Computed values

scandium monogermanide in Immm, orthorhombic was studied in DFT (r2SCAN), where its formation energy per atom equals -0.78 eV atom⁻¹. Cs2ZrI4Cl2 in C2/m was studied in r2SCAN+rVV10 shifted to the HSE06 gap, where its refractive index at 589 nm in a direction 48° from the a axis equals 2.02, its RI at 589 nm (40° from the c axis) equals 2.19 and its refractive index nb at 589 nm equals 2.25. a (312)-oriented Sr2LaCu2ZnSi3 surface in Cmcm, orthorhombic was studied in DFT (LDA), where its specific surface energy equals 1.05 J/m². AcAgOSe in P4/nmm was studied in DFT (r2SCAN), where its wavenumber of the lowest-lying optical phonon at the Brillouin zone centre (negative if imaginary) equals 41.34 cm-1. Within r2SCAN+rVV10, Ba6PdS5 in C2/m, monoclinic is found to have a ΔE_hull of 41 meV atom⁻¹, a cohesive energy of the solid of 4.86 eV atom⁻¹ and a density of 4.61 g/cc. Within r2SCAN+rVV10, HfCo2Bi in Pmma is found to have a formation energy per atom of -0.16 eV atom⁻¹. Within DFT (r2SCAN), Sr2PtCu3Sn4 in P-4m2, tetragonal is found to have a DOS at EF with SOC of 0.40 per eV per atom. Y6GaSn2 in P-62m, hexagonal was studied in DFT (r2SCAN), where its elastic tensor component C11 equals 119 GPa, its elastic tensor component C12 equals 35.0 GPa, its elastic tensor component C13 equals 39.9 GPa, its elastic tensor component C33 equals 90.8 GPa and its elastic tensor component C44 equals 46.5 GPa. Arsenic incorporated on the selenium sublattice in palladium diselenide in P21/c, monoclinic was studied in hybrid DFT (HSE06), where its charge-state transition level (0/+) referenced to the VBM equals 0.07 eV, its charge-state transition level (0/+) under the CBM equals 0.97 eV, its charge-state transition level (-/0) referenced to the VBM equals 0.41 eV and its charge-state transition level (-/0) under the CBM equals 0.62 eV. NiZn2 in Pnma, orthorhombic was studied in DFT (r2SCAN), where its average net Bader charge per Ni atom equals -0.31 e and its average net Bader charge per Zn atom equals 0.15 e. Within r2SCAN+U, Sr2FePdO6 in R-3, rhombohedral is found to have a one-dimensional rms displacement of Sr atoms at 0 K of 0.042 Å, a one-dimensional rms displacement of Fe atoms at 0 K of 0.039 Å, a one-dimensional rms displacement of Pd atoms at 0 K of 0.030 Å and a one-dimensional rms displacement of O atoms at 0 K of 0.063 Å. FeNi2Ag in R-3m, rhombohedral was studied in DFT (r2SCAN), where its wavenumber of the lowest-lying optical phonon at the Brillouin zone centre (negative if imaginary) equals 66.39 cm-1. Within r2SCAN+U, Ra2MnUO6 in Fm-3m, cubic is found to have a ΔE_hull of 0.0 meV atom⁻¹ and a density of 8.83 g/cc. Within hybrid DFT (HSE06), an interstitial iron atom in SiO2 glass (arithmetic mean over sites) (remark: this method missed its lab check; a learned potential made the glass; HSE06 spreads holes too much in silica) is found to have an unrelaxed charge transition level from E_VBM, 0 → +1 in the 0 geometry of 2.35 eV and an unrelaxed charge transition level, energy below E_CBM, 0 → +1 in the 0 geometry of 5.14 eV. Within r2SCAN+rVV10 with HSE06 band edges, Cs vacancy in CsAgCl2 in Cmcm (in the growth that favours it most) (remark: further charges may be stable) is found to have a formation energy at the VBM for charge state 0 of 0.90 eV and a formation energy at the VBM for charge state -1 of 1.83 eV. Within AFQMC on cohesion (against r2SCAN), KSi2N3 in Cmc21 is found to have a cohesive energy correction ΔE_coh from AFQMC of 0.06 eV atom⁻¹. Within DFT (PBEsol), AlSiCN in P3m1 is found to have a wavenumber of the lowest-lying optical phonon at the Brillouin zone centre (negative if imaginary) of 242.2 cm-1, a directionally averaged lattice thermal conductivity κL at 300 K of 288.4 W/(m K), a κph(300 K) perpendicular to the c axis of 321.1 W/(m K), a lattice thermal conductivity κL along c at 300 K of 222.9 W/(m K) and a mean κ_lat of the monoisotopic crystal at T = 300 K of 297.4 W/(m K). Within hybrid DFT (HSE06), Ac4N2Se2O in Cm, monoclinic (remark: doubtful: it includes the strain energy of another functional's geometry) is found to have a formation energy per atom of -2.04 eV atom⁻¹. VCoGe in F-43m, cubic was studied in LAK, where its average volume per atom equals 14.1 Å³/atom. Within hybrid DFT (HSE06), nitrogen incorporated on the oxygen sublattice in zinc pyroarsenate in C2/c, monoclinic (Wyckoff position 8f (0.13, 0.5, 0.77)) is found to have a charge-state transition level (0/+) referenced to the VBM of 1.24 eV, a charge-state transition level (0/+) under the CBM of 2.96 eV, a charge-state transition level (-/0) referenced to the VBM of 1.64 eV and a charge-state transition level (-/0) under the CBM of 2.55 eV. Within DFT (r2SCAN), SrBiO2Br in Cmcm (at 300 K) is found to have a κL along a in a single 100 nm grain of 2.8 W/(m K), a κL along b in a single 100 nm grain of 0.73 W/(m K) and a grain-interior phonon thermal conductivity parallel to c at 100 nm grain size of 4.6 W/(m K). Within DFT (PBEsol), Sc2Ni6B in Fm-3m, cubic (+2.4% axial strain in the [110] direction) is found to have an average volume per atom of 11.6 Å³/atom. Within DFT (PBEsol), KGeVCl6 in C2, monoclinic (↑↑↓↓ spin order) (remark: doubtful: the gap is so narrow that the bands may be crossed or inverted) is found to have a calculated Eg of 0.07 eV. Within PBEsol+DMFT at 600 K with a fixed double counting, paramagnetic, Pd2TiIn in Fm-3m, cubic (double counting: fixed, kelvin: 600) is found to have a DMFT-calculated electronic gap of the paramagnet of 0.0 eV, a mass renormalisation factor within DMFT of 1.20, a coefficient of the T-linear electronic heat capacity per formula unit in DMFT of 10.4 mJ/(mol K²), a largest dynamically screened local magnetic moment along a single axis in the paramagnetic phase (DMFT) of 0.30 Bohr magnetons and a maximum instantaneous local moment along a single axis (DMFT) of 1.63 Bohr magnetons.